cubic TiN(100)/rhombohedral RbTmS2(10-14) | r2SCAN+rVV10 with HSE06 band edges (remark: this method failed a lab check: a barrier's change between two metals on one substrate; 4f levels left out) | electron barrier 0.528 eV | hole barrier 2.65 eV
SixHf1−xO2 (x = 0.9)/InGaP2 interface | r2SCAN with hybrid band edges (remark: a learned potential made the glass; this method failed its lab check) | electron barrier 3.768 eV | hole barrier 3.623 eV
RhAs–4H-SiC(000-1) interface | r2SCAN with HSE06 band edges (remark: this method failed its lab check) | electron barrier 1.15 eV | hole barrier 1.98 eV
Ti3AlC2–6H-SiC(000-1) interface | r2SCAN with HSE06 band edges (remark: this method failed its lab check) | electron barrier 0.32 eV | hole barrier 2.59 eV